* KCu4Te5 (Immm, orthorhombic): DFT (r2SCAN) M_tot per f.u. 0.00 μ_B
* La2C2Cl (Imma, orthorhombic): DFT (r2SCAN) M_tot per f.u. 0.00 μ_B
* Fe5CoGa2 (P-4m2): revTPSS (remark: the magnetic order is undecided) M_tot per f.u. 11.58 μ_B
* Na3PtH4 (Pmmm, orthorhombic): DFT-PBEsol M_tot per f.u. 0.00 μ_B